Within r²SCAN, CuGePS [Pca21] is found to have a unit cell volume of 299.7 Å³, a number of atoms in the cell of 16 and a volume per atom of 18.73 Å³.
Within r²SCAN, Mg2Cd3Se2Te3 [R3m] is found to have a unit cell volume (hexagonal axes) of 957.5 Å³, a number of atoms in the cell of 30 and a volume per atom of 31.92 Å³.
pyrochlore ytterbium titanate was studied in HSE06+D3, where its unit cell volume equals 978.6 Å³ and its number of atoms in the cell equals 88.
Within r²SCAN+rVV10, InZnSbTe [R3m] is found to have a unit cell volume (hexagonal axes) of 379.2 Å³, a number of atoms in the cell of 12 and a volume per atom of 31.60 Å³.
Within rVV10, RhCo3Te4Br4 [R3m] is found to have a unit cell volume (hexagonal axes) of 884.9 Å³ and a number of formula units Z of 3.
Within vdW-DF3-opt1, Sc2GeSe [R-3m] is found to have a unit cell volume (hexagonal axes, 12 atoms) of 241.8 Å³.
rubidium niobate [R3m] was studied in PET-OMAD-S (machine-learned potential), where its unit cell volume (hexagonal axes) equals 201.5 Å³ and its number of atoms in the cell equals 15.
calcium aluminum tin oxide (CaAl2SnO6) [R-3] was studied in PBEsol, where its unit cell volume (hexagonal axes, 30 atoms) equals 372.4 Å³.
AsHSe2 [P-1] was studied in r²SCAN+rVV10, where its unit cell volume (8 atoms) equals 177.2 Å³.
Within PBEsol, Cu4In3Bi intermetallic [Cm] is found to have a unit cell volume (Z = 2) of 300.1 Å³.
Within r²SCAN, Sc2CrRu3 intermetallic [P63/mmc] is found to have a unit cell volume of 192.2 Å³ and a number of atoms in the cell of 12.
Within MACE-MPA-0 (machine-learned potential), lanthanum yttrium tantalum oxide (LaYTa2O8) [P2] is found to have a unit cell volume of 161.2 Å³ and a number of atoms in the cell of 12.
BaSc2SnO6 [R32] was studied in MACE-MPA-0 (machine-learned potential), where its unit cell volume (hexagonal axes) equals 421.5 Å³ and its number of atoms in the cell equals 30.
Within rev-vdW-DF2, Sn [R-3m] is found to have a unit cell volume (hexagonal axes) of 264.9 Å³, a number of atoms in the cell of 9 and a volume per atom of 29.43 Å³.
Within r²SCAN, Zr6CBr12 [R-3] is found to have a unit cell volume (hexagonal axes, 57 atoms) of 1551 Å³.
Within optPBE-vdW, RbCsH4As2 [Pm] is found to have a unit cell volume (8 atoms) of 215.0 Å³.